Formula & Space group & Case & Method & Result \\
\hline
ZrFeRh2 & #225 & - & r2SCAN meta-GGA & atomic volume 15 Å3/atom \\
TiSSe & #186 & free-standing 2D crystal, N = 2 layers & PBE+D3(BJ) & cleavage energy E_cl 0.5 J/m^2 \\
InTeI & P3m1 & - & DD-RSH-CAM with spin-orbit coupling & theoretical bandgap 2.0 eV \\
(110)-oriented ScNi2In surface & #225 & - & r2SCAN meta-GGA & r2SCAN-calculated energy of nondissociative adsorption of CH4 -0.19 eV \\